Simulation summary

With HSEsol, we obtain for NaLi₄GaS₄ (space group I-4, tetragonal) a formation energy of -1.18 eV/atom.

Calculations on enargite (Cu₃AsS₄) with r2SCAN+rVV10 yield a density of 4.58 g/cm³, an energy above competing phases of 25 meV/atom and a cohesive energy of 3.76 eV/atom. As measured, Cu3AsS4 (Pmn21) has a density of 4.37 g/cm³ (enargite).

With HSE06, we obtain for rock-salt TlCl (space group Fm-3m) a calculated least direct gap of 3.02 eV. Experiment gives TlCl (CsCl structure, Pm-3m) a smallest direct gap of 3.41 eV (4.2 K, X6+ to X6-).

Calculations on Na₂MnAs (space group P4/nmm, tetragonal) with r2SCAN yield a largest atomic moment of 3.95 μB, a magnetisation of 0.00 T, a size of the spin polarisation at Fermi level of 0.0 % and a lead of parallel spins over the best other order of -425 meV per magnetic atom.

Calculations on ordered Hg₀.₅Zn₀.₅Te (space group I-42d, tetragonal) with r2SCAN+rVV10 yield a bulk modulus of 48 GPa.

With VASP (mBJ), we obtain for a 6 µm thick, 1×10¹⁶ cm⁻³ doped wurtzite BN drift region a breakdown voltage of 3800 V, a field at which electrons ionise 10⁴ times per cm of 9.63 MV/cm and a holes' ionisation threshold of 8.35 eV.

Calculations on Na₂CdSe₂ (space group P3m1, trigonal) with HSE06 yield a calculated band gap of 1.47 eV.

Calculations on TcRh₂ (space group Cmcm, orthorhombic) with time-dependent r2SCAN yield a main peak of electron energy loss by TDDFT of 31.1 eV.

Calculations on CaCu5-type YCu₅ with r2SCAN yield a formation energy of -0.19 eV/atom.

With HSE06@PBE, we obtain for Na₄B₂O₅ (space group C2/c, monoclinic) ((100) plane strained biaxially by +2%) a calculated smallest direct gap of 5.244 eV.

Calculations on Eu₂BeH₆ (space group C2, monoclinic) with r2SCAN yield a density of 4.71 g/cm³, a cohesive energy of 2.95 eV/atom and a states at Fermi level of 0.17 per eV per atom.

With r2SCAN, we obtain for the Na₂CuAs (100) surface (space group Cmcm, orthorhombic) a surface energy of 0.42 J/m2.

With r2SCAN, we obtain for ordered In₀.₂Al₀.₈As (space group I-4, tetragonal) a volume of 23.9 Å³/atom.

With PBEsol, we obtain for zinc-blende gallium(III) arsenide ((001) plane strained biaxially by -1.5%) a calculated smallest direct gap of 0.475 eV. Measurements on unstrained GaAs (F-43m) find a band gap of 1.42 eV (298 K, direct).

With HSE06, we obtain for Hg₄(OH)Cl₃ (space group Pm, monoclinic) a calculated least direct gap of 3.50 eV.

With r2SCAN+D3, we obtain for Sb2(NH3)NH2Cl11 (space group P1) a volume of 21.3 Å³/atom.

With PBE, we obtain for full-Heusler Fe2TaAl (space group Fm-3m) a bulk modulus of 221 GPa.

With r2SCAN+rVV10, we obtain for TiP₂O₇ (titanium(IV) pyrophosphate) (space group R-3, rhombohedral) a formation energy of -2.70 eV/atom.

Calculations on Mg₃GeN (space group Pm-3m, cubic) with PBEsol yield a volume of 15.2 Å³/atom.

With r2SCAN+rVV10, we obtain for RbZr4S8 (space group I4/m) a spin polarisation of the current, negative for the minority spin of 0.0 %, a root-mean-square Fermi velocity of 3.06 10⁵ m/s, a lowest plasma frequency of any direction of 0.84 eV, a resistivity times mean free path of 49.1 10⁻¹⁶ Ω m², a resistivity times mean free path, along the best axis of 20.0 10⁻¹⁶ Ω m² and a resistivity times mean free path, along the worst axis of 180.2 10⁻¹⁶ Ω m².

Calculations on defect chalcopyrite mercury thiogallate with r2SCAN+rVV10 yield a calculated least direct gap of 2.07 eV. As measured, it has a smallest direct gap of 2.84 eV (thiogallate, 300 K, optical).

With PBEsol, we obtain for TlYTe₂ (space group R-3m, rhombohedral) a shear modulus (Hill average) of 21.66 GPa, a Young's modulus (Hill average) of 54.07 GPa, an elastic constant C11 of 62.15 GPa, an elastic constant C12 of 16.93 GPa and an elastic constant C13 of 26.13 GPa.

With r2SCAN, we obtain for Ta₃Co₂PtSn₃ (space group Imm2, orthorhombic) a calculated band gap of 0.00 eV.

With r2SCAN+rVV10, we obtain for ordered Rb₀.₅Na₀.₅H (space group R-3m, rhombohedral) a net magnetic moment of 0.00 μB/atom.

With r2SCAN+rVV10, we obtain for LiCrS2 (space group R3m) a largest atomic moment of 2.75 μB, a magnetisation of 0.00 T and a lead of parallel spins over the best other order of -1 meV per magnetic atom. Measurements on LiCrS2 (P-3m1) find an ordered moment of 2.26 μB (for Cr, powder neutron diffraction).

Calculations on ScCu₂ (space group Imma, orthorhombic) with a learned potential, Reuss's bound at 300 K, on a structure that the potential relaxed and DFT didn't yield a Reuss bulk modulus at 300 K by a learned potential of 97.5 GPa.

With r2SCAN+rVV10, we obtain for HoOI (space group P4/nmm, tetragonal) a bulk modulus of 39 GPa.

Calculations on Bi₂Sb₂SI₂ (space group C2/m, monoclinic) with r2SCAN+D4 yield a formation energy of -0.22 eV/atom.

Calculations on KTlPb₂S₃ (space group P2₁/m, monoclinic) with a learned potential, which relaxed it where DFT didn't yield a volume, as a learned potential alone relaxes it of 28.29 Å³ per atom, a formation energy, as a learned potential alone relaxes it of -0.602 eV per atom and an energy above rivals, as a learned potential alone relaxes it of 38 meV per atom.

Calculations on YOs₃B₂ (space group Imma, orthorhombic) with r2SCAN yield a volume of 13.3 Å³/atom.

Calculations on Ni₃S₈ (space group R-3, rhombohedral) with r2SCAN yield a largest atomic moment of 1.10 μB, a magnetisation of 0.07 T, a size of the spin polarisation at Fermi level of 27 % and a lead of parallel spins over the best other order of -25 meV per magnetic atom.

Calculations on Co₃S₄ (tricobalt tetrasulfide) (space group Fd-3m, cubic) (double counting: fixed, kelvin: 600) with PBEsol+DMFT at 600 K with a fixed double counting, paramagnetic yield a mass enhancement by DMFT of 2.2 and a paramagnet's largest lasting local moment along one axis by DMFT of 1.2 μB.